Calculated properties

C10H6Al2F4N4 (C2/m, No. 12) | r2SCAN+D3(BJ) | cell volume (Z = 2): 603.3 Å³
KLi3In4Te8 (P-4) | r2SCAN+rVV10 | cell volume (16 atoms): 570.9 Å³ | volume per atom: 35.68 Å³
TiTaV2Ge2 (P4mm) | PBEsol | cell volume (6 atoms): 88.59 Å³
B3InN4 (Cm, No. 8) | MACE-MPA-0 (machine-learned potential) | cell volume: 178.0 Å³ | number of atoms in the cell: 16